First-principles data

| Crystal | Symmetry | Theory | Calculated mismatch between the optical gap and 2.1 eV [eV] |
|---|---|---|---|
| orthorhombic zirconium nitride bromide | Pmmn | derived from G0W0 with the Bethe-Salpeter equation (from r2SCAN) | 0.72 |